Simulation summary

tetragonal silver tantalate (AgTaO3) in P4/mbm by r²SCANh → magnetic moment per formula unit 0.00 μB
trigonal CoRuAsO6 in P-31c by r²SCAN+U → magnetic moment per formula unit 0.00 μB
V6OsSi in Pm-3 by r²SCAN → magnetic moment per formula unit 0.00 μB
cubic YbGa in Pm-3m by r²SCAN → magnetic moment per formula unit 0.00 μB
orthorhombic Pu2Pt in Pnma by DFT-LDA → magnetic moment per formula unit 11.24 μB
NaFeBr4 in P212121 by r²SCAN+U+rVV10 → magnetic moment per formula unit 0.00 μB
CaCo4O8 in R-3m by GGA-PBEsol (remark: another spin order may be lower) → magnetic moment per formula unit 1.99 μB
monoclinic Mn2TaS4 in C2/m by HSE (remark: another spin order may be lower) → magnetic moment per formula unit 8.91 μB
monoclinic UHfSe4 in C2/m by r²SCAN+rVV10 → magnetic moment per formula unit 2.00 μB
tetragonal EuAgAl3 in I4mm by r²SCAN (remark: another spin order may be lower) → magnetic moment per formula unit 6.97 μB
monoclinic Cu4MnTe4 in C2/m by r²SCAN (remark: the magnetic order is undecided) → magnetic moment per formula unit 4.14 μB
monoclinic Cs3Mo2O8 in C2/m by r²SCAN+U (remark: the magnetic order is undecided) → magnetic moment per formula unit 1.00 μB
tetragonal Mo2CrPdN in P4/mmm by WC → magnetic moment per formula unit 0.45 μB
monoclinic strontium lutetium oxide (SrLu2O4) in P2/m by r²SCAN → magnetic moment per formula unit 0.00 μB
trigonal cerium oxyselenide (Ce2O2Se) in P-3m1 by r²SCAN → magnetic moment per formula unit 0.00 μB
triclinic In12Ga11Si2P23 in P1 by r²SCANh → magnetic moment per formula unit 0.00 μB
orthorhombic VOClBr in Imm2 by PBE+D3(BJ) (remark: another spin order may be lower) → magnetic moment per formula unit 1.0 μB
tetragonal erbium trichloride (ErCl3) in I4/m by r²SCAN+rVV10 (remark: 4f moments left out) → magnetic moment per formula unit 0.00 μB
trigonal InVCSn in P3m1 by GGA-PBE (remark: another spin order may be lower) → magnetic moment per formula unit 0.64 μB
orthorhombic CsLiYTe3 in Cmcm by optB86b-vdW → magnetic moment per formula unit 0.00 μB
orthorhombic Zr2TiBeN in Cmcm by r²SCAN+rVV10 → magnetic moment per formula unit 0.00 μB
Ca2CuVF10 in P-1 by r²SCAN → magnetic moment per formula unit 0.00 μB
rhombohedral Ca2Mg2MnO5 in R-3m by r²SCAN → magnetic moment per formula unit 0.00 μB
rhombohedral Ti7SiO16 in R32 by r²SCANh → magnetic moment per formula unit 0.00 μB
tetragonal GaSnBi in I4mm by r²SCAN+rVV10 → magnetic moment per formula unit 0.00 μB
Cu2ScInO4 in P2/m by HSE → magnetic moment per formula unit 0.00 μB
trigonal praseodymium oxysulphide (Pr2O2S) in P-3m1 by HSE (remark: other calculations of this phase find no net moment) → magnetic moment per formula unit 4.0 μB
rhombohedral TiGaCl6 in R3 by GGA-PBEsol (remark: another spin order may be lower) → magnetic moment per formula unit 1.00 μB
Tl2CuMnFeS4 in P4222 by r²SCAN+rVV10 → magnetic moment per formula unit 0.00 μB
orthorhombic Cd2Ga5As5I4 in Imm2 by r²SCAN+rVV10 → magnetic moment per formula unit 0.00 μB
YMgZn2 in Fm-3m by r²SCAN → magnetic moment per formula unit 0.00 μB
orthorhombic Co5PtAl6 in Cmmm by LAK → magnetic moment per formula unit 2.69 μB